{"formula": "CrMnZnAl9", "sg": "P-6m2", "xc": "SevenNet-0 (machine-learned potential)", "cell volume V (Z = 1) [Å³]": 183.3}
{"formula": "rhombohedral InGa2AlO6", "sg": "R3", "xc": "LDA", "cell volume V (hexagonal axes, 30 atoms) [Å³]": 296.6}
{"formula": "L12 NiAu3", "sg": "Pm-3m", "xc": "HSE06", "cell volume V [Å³]": 63.31, "number of atoms in the cell": 4}
{"formula": "tetragonal AlB2N2P", "sg": "I-4m2", "xc": "AM05", "cell volume V (Z = 2) [Å³]": 111.5, "volume per atom [Å³]": 9.288}
{"formula": "orthorhombic RuRh4Pd2Hg3Ga6", "sg": "Pmmm", "xc": "r2SCAN", "cell volume V [Å³]": 247.8, "number of formula units Z": 1}
{"formula": "2H-WTe2", "sg": "P63/mmc", "xc": "rev-vdW-DF2", "cell volume V (6 atoms) [Å³]": 152.9}
{"formula": "Ba2Pt3O8", "sg": "C2/m", "xc": "r2SCAN", "cell volume V [Å³]": 399.1, "number of atoms in the cell": 26}
{"formula": "trigonal SnSi5", "sg": "P3m1", "xc": "revTPSS", "cell volume V [Å³]": 133.9, "number of atoms in the cell": 6}
{"formula": "tetragonal AlInN2", "sg": "P-4m2", "xc": "PBEsol", "cell volume V [Å³]": 51.08, "number of atoms in the cell": 4}
{"formula": "RbTaO3", "sg": "Amm2", "xc": "r2SCAN+D3(BJ)-ATM", "cell volume V [Å³]": 131.7, "number of atoms in the cell": 10, "volume per atom [Å³]": 13.17}
{"formula": "orthorhombic ZrTiCr2Mn2", "sg": "Imm2", "xc": "r2SCAN", "cell volume V [Å³]": 184.4, "number of formula units Z": 2}
{"formula": "LiIr2Al4", "sg": "R-3m", "xc": "r2SCAN", "cell volume V (hexagonal axes) [Å³]": 312.5, "number of atoms in the cell": 21}
{"formula": "zinc blende gallium antimonide", "xc": "PBEsol", "cell volume V (8 atoms) [Å³]": 228.3}
{"formula": "Sc4RuCu2Ga", "sg": "R-3m", "xc": "PBEsol", "cell volume V (hexagonal axes) [Å³]": 402.1, "number of formula units Z": 3, "volume per atom [Å³]": 16.76}
{"formula": "IrNi2Si4", "sg": "R-3m", "xc": "vdW-DF-cx", "cell volume V (hexagonal axes) [Å³]": 284.8, "number of formula units Z": 3}
{"formula": "trigonal Cu2Al3", "sg": "P-3m1", "xc": "PBEsol", "cell volume V (Z = 1) [Å³]": 72.48}
{"formula": "orthorhombic Hf4Ru3Rh", "sg": "Pmmm", "xc": "r2SCAN", "cell volume V [Å³]": 135.4, "number of formula units Z": 1}
{"formula": "cubic MgPtCu4", "sg": "F-43m", "xc": "r2SCAN", "cell volume V (Z = 4) [Å³]": 313.7}
{"formula": "monoclinic ZrScAg8", "sg": "C2/m", "xc": "PET-MAD-S 1.6 (machine-learned potential)", "cell volume V [Å³]": 364.6, "number of atoms in the cell": 20}
{"formula": "monoclinic InGa2AlSe6", "sg": "Cm", "xc": "PBE", "cell volume V (20 atoms) [Å³]": 526.2}
{"formula": "monoclinic RbO2F2", "sg": "C2/m", "xc": "AM05", "remark": "doubtful: it relaxed to a cell whose proportions differ from the given one's by over 8%", "cell volume V [Å³]": 222.1, "number of formula units Z": 2}
{"formula": "orthorhombic YIrZn", "sg": "Pnma", "xc": "r2SCAN", "cell volume V [Å³]": 225.8, "number of atoms in the cell": 12, "volume per atom [Å³]": 18.82}
{"formula": "face-centered cubic gold", "xc": "SevenNet-l3i5 (machine-learned potential)", "cell volume V (4 atoms) [Å³]": 72.52}
{"formula": "monoclinic Fe3Pt2Pd3Ag4", "sg": "P2/m", "xc": "EAM (force field)", "remark": "not the ground state", "cell volume V [Å³]": 174.7, "number of formula units Z": 1, "volume per atom [Å³]": 14.56}